crystal; space group; method; energy spacing of the two uppermost valence bands [eV]
Rb2Ag2HgCl6; R-3m; r2SCAN+rVV10; 0.00
KGaCr₂O₈; P3̄; r2SCAN meta-GGA; 0.00
Hg₃(PO₄)Cl; P2₁3; r2SCAN meta-GGA; 0.00
CaMoN₃; C2/m; r2SCAN meta-GGA; 0.24
Bi3Mg2Sb3O14; R-3m; r2SCAN meta-GGA; 0.10
Cs₃Ce₂AgS₆; C2/m; r2SCAN+rVV10; 0.10
Au2Al2Se3S; C2; r2SCAN meta-GGA; 0.20
Rb₃AsCl₆; P2₁/c; r2SCAN+rVV10; 0.00